Computed values

PBE+rVV10L run on tetragonal CoRuTa₂ (#123) (remark: not the ground state) finished: magnetic moment per formula unit = 1.49 μB
LDA run on tetragonal Ag₂Co₄TaTi (#115) finished: total spin moment = 0.44 μB/formula unit
r2SCAN+U+rVV10 run on monoclinic VSnF₄ (#15) (remark: the magnetic order is undecided) finished: magnetic moment = 3.0 μB/formula unit
HSE06 run on monoclinic Na₆Si₂H₅S₄F (#5) finished: total magnetic moment = 0.00 μB/formula unit